Compound & Space group & System & Method & Remark & Result \\
\hline
polar orthorhombic O$_2$Zr & - & $\mathrm{Sb_{Zr}}$ defect & r²SCAN with HSE06 band edges & - & zero-phonon line for hole capture in charge state -1 2.93 eV; lattice relaxation energy for hole capture by the -1 charge state 0.96 eV; mean phonon energy E$_{ph}$ for capture of a hole by the -1 charge state 63 meV; lower bound to the Huang-Rhys S factor for hole capture at a centre in charge state -1 15.1; classical NMP hole-capture barrier (initial charge state -1) 1.01 eV; peak photon energy emitted if hole capture by the -1 charge state is radiative 1.97 eV \\
2-MnP4 & P-1 & O on P's site, site 2i at 0.3 0.65 0.42 & r²SCAN with HSE06 band edges & further charges may be stable & zero-phonon line for hole capture in charge state -3 1.06 eV; lattice relaxation energy for hole capture by the -3 charge state 0.10 eV; peak photon energy emitted if hole capture by the -3 charge state is radiative 0.95 eV; free-to-bound emission linewidth at 300 K (hole capture in charge state -3) 0.17 eV \\
AsCdCsSe$_3$ & P2$_1$/c, #14 & $\mathrm{Cd_{Cs}}$ defect & r²SCAN+rVV10 with HSE06 band edges & - & zero-phonon line for hole capture in charge state 0 1.59 eV; lattice relaxation energy for hole capture by the 0 charge state 0.62 eV; mean phonon energy E$_{ph}$ for capture of a hole by the 0 charge state 10 meV; lower bound to the Huang-Rhys S factor for hole capture at a centre in charge state 0 59.0; classical NMP hole-capture barrier (initial charge state 0) 0.39 eV; peak photon energy emitted if hole capture by the 0 charge state is radiative 0.98 eV \\
beta-B$_2$O$_3$ & - & $\mathrm{Cu_{i}}$ defect & r²SCAN with HSE06 band edges & further charges may be stable & E$_{ZPL}$ (electron capture, initial charge +2) 8.43 eV; Franck-Condon shift d$_{FC}$ for capture of an electron by a center of charge +2 1.26 eV; PL peak position for radiative electron capture by the +2 charge state 7.17 eV; PL FWHM (300 K, electron capture, initial charge +2) 0.87 eV \\
Li3BN2 & P21/c & Li vacancy, site 4e at 0.25 0.51 0.12 & r²SCAN with HSE06 band edges & further charges may be stable & E$_{ZPL}$ (electron capture, initial charge 0) 3.80 eV; Franck-Condon shift d$_{FC}$ for capture of an electron by a center of charge 0 0.69 eV; mean energy of the phonons coupled to electron capture by a center of charge 0 89 meV; HR factor S, lower limit (e⁻ capture, charge state 0) 7.8; configuration-coordinate crossing-point barrier for electron capture by the 0 charge state 3.52 eV; PL peak position for radiative electron capture by the 0 charge state 3.11 eV \\
H$_3$LiO$_5$S & Pna2$_1$, #33 & $\mathrm{O_{i}}$ defect & r²SCAN with HSE06 band edges & - & zero-phonon line for hole capture in charge state -2 4.55 eV; free-to-bound emission linewidth at 300 K (hole capture in charge state -2) 1.02 eV \\
3C-SiC & F-43m & W on C's site & DD-RSH-CAM & - & zero-phonon line for hole capture in charge state +1 1.51 eV; lattice relaxation energy for hole capture by the +1 charge state 0.36 eV; mean phonon energy E$_{ph}$ for capture of a hole by the +1 charge state 67 meV; classical NMP hole-capture barrier (initial charge state +1) 0.92 eV; peak photon energy emitted if hole capture by the +1 charge state is radiative 1.15 eV; free-to-bound emission linewidth at 300 K (hole capture in charge state +1) 0.39 eV \\
BeSe$_4$Zn$_3$ & I-42m, #121 & $\mathrm{Zn_{Se}}$ defect & r²SCAN with HSE06 band edges & - & zero-phonon line for hole capture in charge state 0 1.57 eV; lattice relaxation energy for hole capture by the 0 charge state 0.79 eV; mean phonon energy E$_{ph}$ for capture of a hole by the 0 charge state 21 meV; classical NMP hole-capture barrier (initial charge state 0) 0.20 eV; peak photon energy emitted if hole capture by the 0 charge state is radiative 0.79 eV; free-to-bound emission linewidth at 300 K (hole capture in charge state 0) 0.49 eV \\
KGeO(PO4) & Pna21 & C on O's site, site 4a at 0.11 0.81 0.53 & r²SCAN with HSE06 band edges & - & E$_{ZPL}$ (electron capture, initial charge +2) 3.63 eV; Franck-Condon shift d$_{FC}$ for capture of an electron by a center of charge +2 1.55 eV; mean energy of the phonons coupled to electron capture by a center of charge +2 116 meV; HR factor S, lower limit (e⁻ capture, charge state +2) 13.4; configuration-coordinate crossing-point barrier for electron capture by the +2 charge state 0.70 eV; PL peak position for radiative electron capture by the +2 charge state 2.08 eV \\
Ag$_3$BiCd$_2$O$_6$ & C2/m, #12 & $\mathrm{Va_{Bi}}$ defect & r²SCAN with HSE06 band edges & - & zero-phonon line for hole capture in charge state 0 0.49 eV; lattice relaxation energy for hole capture by the 0 charge state 0.18 eV; peak photon energy emitted if hole capture by the 0 charge state is radiative 0.32 eV; free-to-bound emission linewidth at 300 K (hole capture in charge state 0) 0.22 eV \\
F$_8$Na$_2$U & I4/mmm, #139 & $\mathrm{Va_{Na}}$ defect & r²SCAN with HSE06 band edges & - & E$_{ZPL}$ (electron capture, initial charge 0) 3.25 eV \\
alpha-F$_3$Ga & - & $\mathrm{Cu_{i}}$ defect & r²SCAN with HSE06 band edges & further charges may be stable & E$_{ZPL}$ (electron capture, initial charge +2) 4.02 eV; Franck-Condon shift d$_{FC}$ for capture of an electron by a center of charge +2 1.86 eV; mean energy of the phonons coupled to electron capture by a center of charge +2 45 meV; HR factor S, lower limit (e⁻ capture, charge state +2) 41.1; configuration-coordinate crossing-point barrier for electron capture by the +2 charge state 0.62 eV; PL peak position for radiative electron capture by the +2 charge state 2.16 eV \\
BaO$_7$Si$_2$Zn$_2$ & Cmcm, #63 & $\mathrm{Ba_{Zn}}$ defect & r²SCAN with HSE06 band edges & - & E$_{ZPL}$ (electron capture, initial charge +1) 4.57 eV; Franck-Condon shift d$_{FC}$ for capture of an electron by a center of charge +1 1.39 eV; mean energy of the phonons coupled to electron capture by a center of charge +1 64 meV; HR factor S, lower limit (e⁻ capture, charge state +1) 21.7; configuration-coordinate crossing-point barrier for electron capture by the +1 charge state 1.81 eV; PL peak position for radiative electron capture by the +1 charge state 3.17 eV \\
Cu2O & Pn-3m & Mn on Cu's site & DFT-HSE06 & further charges may be stable & zero-phonon line for hole capture in charge state 0 1.37 eV; lattice relaxation energy for hole capture by the 0 charge state 0.11 eV; mean phonon energy E$_{ph}$ for capture of a hole by the 0 charge state 40 meV; classical NMP hole-capture barrier (initial charge state 0) 3.62 eV; peak photon energy emitted if hole capture by the 0 charge state is radiative 1.26 eV; free-to-bound emission linewidth at 300 K (hole capture in charge state 0) 0.19 eV \\
Ag$_2$AsO$_6$V & P-1, #2 & $\mathrm{F_{O}}$ defect, 2i position, fractional coordinates 0.17, 1.0, 0.26 & r²SCAN with HSE06 band edges & - & zero-phonon line for hole capture in charge state -1 1.51 eV; lattice relaxation energy for hole capture by the -1 charge state 0.68 eV; mean phonon energy E$_{ph}$ for capture of a hole by the -1 charge state 26 meV; classical NMP hole-capture barrier (initial charge state -1) 0.25 eV; peak photon energy emitted if hole capture by the -1 charge state is radiative 0.83 eV; free-to-bound emission linewidth at 300 K (hole capture in charge state -1) 0.46 eV \\
SrGa2Si2O8 & P21/c & Si vacancy, site 4e at 0.45 0.7 0.06 & r²SCAN with HSE06 band edges & - & E$_{ZPL}$ (electron capture, initial charge 0) 3.01 eV; Franck-Condon shift d$_{FC}$ for capture of an electron by a center of charge 0 3.35 eV \\